First-principles data

With r2SCAN meta-GGA, we obtain for orthorhombic YbIrSb [Pnma] a D(EF) of 1.48 per eV per atom. Calculations on tetragonal Sc2AlGe2 [P4/mbm] with r2SCAN meta-GGA yield a D(EF) of 0.36 per eV per atom. With r2SCAN meta-GGA, we obtain for Fr3ZnF6 [Fm-3m] a D(EF) of 0.37 per eV per atom. With r2SCAN meta-GGA, we obtain for orthorhombic Sc7Rh2S2 [Imm2] a D(EF) of 0.63 per eV per atom. With r2SCAN meta-GGA, we obtain for NiRh2S2 [Ibam] a D(EF) of 0.24 per eV per atom. With r2SCAN meta-GGA, we obtain for Ca4Pd3Ag2 [C2/m] a D(EF) of 0.40 per eV per atom. Calculations on monoclinic La6CoIn [C2/m] with r2SCAN meta-GGA yield a D(EF) of 0.98 per eV per atom. With r2SCAN meta-GGA, we obtain for monoclinic LaCoGa [P21/c] a D(EF) of 0.62 per eV per atom. Calculations on orthorhombic LiLa2ThS5 [Cmc21] with r2SCAN meta-GGA yield a D(EF) of 0.19 per eV per atom. Calculations on orthorhombic YPtSn3 [Cmmm] with r2SCAN meta-GGA yield a D(EF) of 0.26 per eV per atom. Calculations on orthorhombic TiCrP [Pnma] with r2SCAN meta-GGA yield a D(EF) of 0.27 per eV per atom. Calculations on monoclinic Nb2V4Ge3C3 [C2/c] with r2SCAN meta-GGA yield a D(EF) of 0.51 per eV per atom. With r2SCAN meta-GGA, we obtain for Fe3Al2B2 [P2/m] a D(EF) of 0.36 per eV per atom. Calculations on Sc2Rh2In3 [C2/m] with r2SCAN meta-GGA yield a D(EF) of 0.47 per eV per atom. With r2SCAN meta-GGA, we obtain for cubic RuIr3 [Pm-3m] a D(EF) of 0.83 per eV per atom. With r2SCAN meta-GGA, we obtain for tetragonal Y4RuAg3 [P4/mmm] a D(EF) of 0.67 per eV per atom.